Simulation summary

With DFT-r2SCAN, we obtain for GaAlBP3 (P3m1) a conventional cell volume (Z = 1) of 105.0 Å³ and a volume per atom of 17.49 Å³.
With PET-OMat-S+D3(BJ) (machine-learned potential), we obtain for tetragonal Ga2Al3As3Sb2 (#119) a conventional cell volume (20 atoms) of 506.3 Å³ and a volume per atom of 25.31 Å³.
Calculations on trigonal Zn3Cd3SeTe5 (#156) with PET-MAD-S 1.6 (machine-learned potential) yield a conventional cell volume (Z = 1) of 369.3 Å³ and a volume per atom of 30.78 Å³.
Calculations on HfPtZn (P-62m) with PET-OMat-S (machine-learned potential) yield a conventional cell volume (Z = 3) of 155.8 Å³.
Calculations on monoclinic Sc6As2PS3 (#12) with r2SCAN+SOC yield a conventional cell volume (24 atoms) of 452.6 Å³.
Calculations on tetragonal Zr2TiSi (#82) with DFT-PBE yield a conventional cell volume of 617.3 Å³ and a number of formula units Z of 8.
Calculations on rhombohedral YInSe2 (#160) with r2SCAN+rVV10 yield a conventional cell volume (hexagonal axes, 12 atoms) of 338.8 Å³ and a volume per atom of 28.23 Å³.
Calculations on rock-salt GaP (Fm-3m) with SevenNet-l3i5 (machine-learned potential) yield a conventional cell volume of 132.9 Å³ and a number of atoms in the cell of 8.
Calculations on moganite (silicon dioxide) with DFT-PBEsol yield a conventional cell volume (36 atoms) of 469.1 Å³ and a volume per atom of 13.03 Å³.
Calculations on orthorhombic Ca2PN3 (#36) with DFT-PBE yield a conventional cell volume (Z = 4) of 336.0 Å³.
With DFT-r2SCAN, we obtain for CsHfCl3 (P63/mmc) a conventional cell volume of 284.6 Å³ and a number of atoms in the cell of 10.
With rVV10, we obtain for monoclinic C8H7SbTe2 (#4) a conventional cell volume of 508.9 Å³ and a number of formula units Z of 2.
With DFT-r2SCAN, we obtain for RbMnFeS3 (Pnna) a conventional cell volume (24 atoms) of 599.8 Å³ and a volume per atom of 24.99 Å³.
With r2SCAN+rVV10, we obtain for monoclinic In2TeSe2 (#9) a conventional cell volume of 621.4 Å³ and a number of formula units Z of 4.
With DFT-PBEsol, we obtain for hexagonal LuLaIr6B4 (#191) a conventional cell volume of 160.6 Å³ and a number of formula units Z of 1.
Calculations on hcp lithium metal (#194) with revPBE yield a conventional cell volume of 41.39 Å³ and a number of atoms in the cell of 2.
With DFT-PBEsol, we obtain for tetragonal In4As2PSb (#82) a conventional cell volume (16 atoms) of 463.9 Å³.
Calculations on Tl2GeF6 (P-3m1) with DFT-r2SCAN yield a conventional cell volume of 142.8 Å³ and a number of formula units Z of 1.
Calculations on Ce2O2S (P-3m1) with DFT-r2SCAN yield a conventional cell volume of 93.27 Å³ and a number of atoms in the cell of 5.
Calculations on triclinic Sr7CuPd8F48 (#2) with DFT-r2SCAN yield a conventional cell volume of 945.9 Å³ and a number of atoms in the cell of 64.
Calculations on orthorhombic BaSrZnP2 (#36) with SevenNet-l3i5 (machine-learned potential) yield a conventional cell volume (20 atoms) of 548.8 Å³.
Calculations on ThZnSnO (P4/nmm) with DFT-r2SCAN yield a conventional cell volume (8 atoms) of 156.9 Å³ and a volume per atom of 19.61 Å³.
Calculations on monoclinic Ti3Co6NiPt2 (#12) with DFT-PBEsol yield a conventional cell volume (24 atoms) of 288.5 Å³.
With DFT-r2SCAN, we obtain for trigonal Ga3AlP2Sb2 (#156) a conventional cell volume of 195.4 Å³, a number of formula units Z of 1 and a volume per atom of 24.42 Å³.